Computed values

- monoclinic Al₄Se₃STe₂ (C2): DFT (PBEsol) (remark: doubtful: this method may have relaxed the cell to another structure than the given one) conventional cell volume (20 atoms) 465.3 Å³
- rhombohedral ZrTaV₂O₆ (R3): DFT (PBEsol) unit cell volume (hexagonal axes, 30 atoms) 328.2 Å³, volume per atom 10.94 Å³
- monoclinic NiPt₅Cu₄Ga₂ (C2/m): BEEF-vdW unit cell volume (24 atoms) 337.9 Å³
- BeHgZnSe3 (Imm2): MS0 cell volume V (12 atoms) 271.5 Å³
- GeSiCSn (R3m): DFT (r2SCAN) unit-cell volume (hexagonal axes) 222.1 Å³, number of formula units Z 3
- cubic Sr₂Au₆In (Fm3̄m): DFT (PBEsol) volume of the conventional unit cell 837.8 Å³, number of formula units Z 4
- Ca2TiRuO6 (I4/m): DFT (PBE) cell volume V (20 atoms) 231.4 Å³, volume per atom 11.57 Å³
- tetragonal In₂AsSb (P4̄m2): RPBE unit-cell volume 138.8 Å³, number of atoms in the cell 4